First-principles data

Task: estimate the r2SCAN+rVV10 result for orthorhombic palladium diselenide [Pbca].
Answer: root-mean-square displacement of Pd along one axis at 298 K 0.116 angstrom and root-mean-square displacement of Se along one axis at 298 K 0.107 angstrom

Q: What does r2SCAN+rVV10 give for RbSmTe2 [R-3m]?
A: The root-mean-square displacement of Rb along one axis at 298 K is 0.140 angstrom, the root-mean-square displacement of Sm along one axis at 298 K is 0.108 angstrom and the root-mean-square displacement of Te along one axis at 298 K is 0.109 angstrom.